* Ca3(BO3)2 (R-3c), (10-14) surface: r2SCAN surface energy σ 0.83 J m⁻²
* orthorhombic In3As2P (Cmc2_1): r2SCAN ρ_calc 5.281 g/cc, average nearest-neighbor distance ⟨d_NN⟩ 2.586 Å, lattice parameter a 12.79 Å, b-axis lattice constant 7.382 Å, lattice parameter c 7.000 Å, P–neighbour distance averaged over the 4 closest atoms 2.562 Å